Simulation summary

orthorhombic B1 S3 Sm1 (No. 33) was studied in r²SCAN, where its vibrational free energy (50 K) equals 55 meV/atom, its vibrational free energy (100 K) equals 52 meV/atom, its vibrational free energy (200 K) equals 37 meV/atom, its vibrational free energy (298 K) equals 14 meV/atom, its vibrational free energy (600 K) equals -95 meV/atom and its vibrational free energy (1000 K) equals -296 meV/atom.

F$_{\mathrm{Te}}$ in monoclinic magnesium cadmium telluride MgCd$_2$Te$_3$ (No. 9) (Wyckoff 4a (0.38, 0.42, 0.13), at the chemical potential limit that most favors the defect) was studied in r²SCAN+rVV10 with HSE06 band edges, where its formation energy with Fermi level at valence band top (charge +1) equals 0.57 eV and its formation energy with Fermi level at valence band top (charge -1) equals 3.35 eV.

Within r²SCAN, monoclinic Cs2 O11 Sb4 (No. 12) is found to have a r2SCAN gap without the coupling of 2.74 eV.

tetragonal Mg-In compound Mg$_4$In (No. 87) was studied in r²SCAN, where its elastic constant (C16) equals -4.1 GPa.

The (10-10) surface of Ti6Ga2C (P-3m1) was studied in r²SCAN, where its surface energy equals 1.8 J/m2.

Within HSE06, monoclinic KLYF (No. 14) is found to have a computed band gap of 9.6 eV.

Within r²SCAN, cubic Ni-Zn compound NiZn$_7$ (No. 225) is found to have a states at the Fermi level per eV per atom of its element (Ni 3d) of 0.30 and a states at the Fermi level per eV per atom of its element (Zn 3d) of 0.005.

tetragonal In2 Li1 Sb1 Te2 (No. 119) (+0.75% isotropic strain within the (110) plane) was studied in GGA-PBEsol, where its lowest optical phonon at the zone centre (negative if imaginary) equals 35.90 cm⁻¹.

orthorhombic lead aluminate (No. 40) was studied in r²SCAN, where its formation energy equals -2.7 eV/atom.

Within r²SCAN+rVV10, amorphous In20Ge10As6Se64 (remark: a learned potential made the glass; this method failed its lab check; its conductivities tend to be low) is found to have a Allen-Feldman thermal conductivity (100 K) of 0.154 W/(m K), a Allen-Feldman thermal conductivity (150 K) of 0.165 W/(m K), a Allen-Feldman thermal conductivity (200 K) of 0.169 W/(m K), a Allen-Feldman thermal conductivity (250 K) of 0.171 W/(m K), a Allen-Feldman thermal conductivity (400 K) of 0.174 W/(m K) and a Allen-Feldman thermal conductivity (500 K) of 0.175 W/(m K).

orthorhombic As1 B1 Ba1 S4 (No. 62) was studied in r²SCAN+rVV10 (remark: without LO-TO splitting), where its highest zone-center phonon equals 953 cm-1.

tetragonal potassium sodium nickel oxide KNa$_2$NiO$_2$ (No. 139) was studied in r²SCAN, where its gap slope with pressure equals -9.6 meV/GPa, its computed gap slope with log volume equals 0.43 eV, its computed least direct gap slope with log volume equals 0.33 eV, its log moment slope with log volume equals 0.14 and its hydrostatic bulk modulus equals 45.1 GPa.

Ba2CeAlS5 (Cmc21) was studied in r²SCAN+rVV10, where its formation energy equals -2.2 eV/atom.

Within r²SCAN + spin-orbit coupling, trigonal sodium copper cadmium sulfide NaCuCdS$_2$ (No. 156) is found to have a r2SCAN gap with the coupling of 0.39 eV.

Within r²SCAN, the (001) facet of tetragonal Sr-Ag-Zn compound Sr$_2$AgZn$_7$ (No. 115) (Sr-terminated, with Zn and 2 Zn beneath and, on the other side, Zn-terminated, with AgZn beneath) is found to have a mean surface energy of 0.96 J/m² and a mean tensile surface stress averaged over directions of 0.2 N/m.

hexagonal In-Ga-Sn compound InGa$_3$Sn$_3$ (No. 176) was studied in r²SCAN, where its width of hyperbolic range equals 0.00 eV and its mean interband ε2 from 800 to 2500 nm equals 116.

Within r²SCAN + spin-orbit coupling, holes in MgCdS2 (P-4m2) is found to have a Seebeck coefficient at 600 K (doping 1e+18 per cm³) of 728 μV/K, a Seebeck coefficient at 600 K (doping 1e+19 per cm³) of 530 μV/K, a Seebeck coefficient at 600 K (doping 1e+20 per cm³) of 336 μV/K and a Seebeck coefficient at 600 K (doping 1e+21 per cm³) of 166 μV/K.

hexagonal iridium boride Ir$_2$B$_3$ (No. 194) was studied in r²SCAN, where its density of states within about 0.2 eV of the Fermi level equals 0.204 states/eV per atom.

cubic lithium gallium rhodium oxide LiGaRh$_4$O$_8$ (No. 216) was studied in HSE06, where its electronic permittivity equals 5.37, its refractive index equals 2.32, its birefringence equals 0.000, its reflectance below the gap equals 0.158 and its electronic polarisability equals 21.5 Å³ per formula unit.

Within r²SCAN, the (310) surface of Mg2VRh5B2 (P4/mbm) is found to have a surface energy of 2.2 J/m2.

monoclinic gold indium germanide Au$_3$InGe (No. 11) was studied in r²SCAN, where its states at the Fermi level per eV per atom of its element (Au 5d) equals 0.10, its states at the Fermi level per eV per atom of its element (In 5s) equals 0.14, its states at the Fermi level per eV per atom of its element (In 5p) equals 0.40, its states at the Fermi level per eV per atom of its element (Ge 4s) equals 0.079 and its states at the Fermi level per eV per atom of its element (Ge 4p) equals 0.49.

Within GGA-PBEsol, orthorhombic Mg-Au-Cu compound Mg$_3$Au$_2$Cu (No. 65) is found to have a volume of 17 Å³/atom.

Within r²SCAN+rVV10 shifted to the HSE06 gap, orthorhombic Ba1 Ca1 Mg1 P1 Sb1 (No. 36) is found to have a computed onset above band gap of 0.20 eV, an onset of direct absorption at 10 per μm of 2.47 eV, a direct absorption at 589 nm of 4.2 per μm and an efficiency of an ideal solar cell 0.5 μm thick by direct absorption of 25.5 %.

Within rSCAN, Li$_{\mathrm{i}}^{×}$ in trigonal yttrium fluoride (No. 165) (24-atom simulation cell) is found to have a net spin moment of the cell of 1 μB and a largest spin moment on one atom of 0.254 μB.

Within rev-vdW-DF2, monoclinic Ba-Sr-Au-Sn compound BaSrAu$_2$Sn (No. 5) (ordered, space group Imm2, 100% unlike pairs) is found to have a density of states within about 0.4 eV of the Fermi level of 0.411 states/eV per atom.

cubic barium lutetium neptunium oxide Ba$_2$LuNpO$_6$ (No. 225) was studied in r²SCAN+U, where its field gradient Vzz (Ba) equals 0.51 ×10²¹ V/m², its field gradient's asymmetry (Ba) equals 0.00, its quadrupole coupling size (Ba) equals 2.90 MHz, its highest NQR line (Ba) equals 1.45 MHz, its field gradient Vzz (Lu) equals 1.21 ×10²¹ V/m² and its field gradient's asymmetry (Lu) equals 0.00.

UTl$_2$CsCl$_6$ (R3) was studied in r²SCAN+U, where its electron mass (in the ab plane) equals 1.9 m_e and its electron mass (along c) equals 1.3 m_e.

Nb$_{\mathrm{Ta}}^{×}$ (14-fold site) in tetragonal ordered Ta$_{1.5}$Nb$_{0.5}$Mo (No. 123) (24-site supercell, all Δμ = 0 relative to the elemental phases) was studied in GGA-PBEsol, where its formation energy equals 0.0 eV.

Within r²SCAN+rVV10, glassy Al-Hf-La-O-N (cation ratio Al:Hf:La = 56:29:15, N/(N+O) = 0.13) (remark: a learned potential made the glass) is found to have an electronic dielectric constant of 3.79 and a static dielectric constant of 15.4.

hexagonal yttrium silver selenide Y$_2$AgSe (No. 194) was studied in r²SCAN, where its shear modulus equals 26 GPa and its Young's modulus equals 70 GPa.

orthorhombic scandium tungsten nitride ScW$_2$N$_4$ (No. 58) was studied in r²SCAN, where its density equals 9.80 g/cm³, its cohesive energy equals 6.63 eV/atom and its states at Fermi level equals 0.32 per eV per atom.

Within HSE06, Cu2CdSn3S8 (R-3m) is found to have a computed least direct gap of 1.69 eV, a computed band gap with spin-orbit coupling of 1.53 eV and a computed least direct gap with spin-orbit coupling of 1.68 eV.